We ran r²SCAN on LuIr₃Sn₂ [No. 183] and found that its total spin moment per formula unit is 0.00 μB. When PtGe₂Te₂I₂Cl₂ [No. 164] is calculated with rev-vdW-DF2, the total spin moment per formula unit is 0.00 μB.